stannite SnBeCu2S4 by derived from AMSET without the carriers' screening of phonons (r2SCAN's bands fitted to HSE06's, with spin-orbit coupling), and from the phonons' Boltzmann equation (r2SCAN) → p-type zT_max at 600 K with κ_lat extrapolated from 300 K 0.298